Computed values

YAgMgTe3 (P2_1/m) by HSE06+SOC -> undoped Seebeck coefficient along the best-conducting direction at 600 K -663 μV K⁻¹, undoped Seebeck coefficient along the best-conducting direction at 900 K -484 μV K⁻¹, intrinsic thermopower along the second most conductive direction at 600 K -22 μV K⁻¹, intrinsic thermopower along the second most conductive direction at 900 K -123 μV K⁻¹, intrinsic S at T = 600 K along the principal axis with the smallest σ 386 μV K⁻¹, intrinsic S at T = 900 K along the principal axis with the smallest σ 303 μV K⁻¹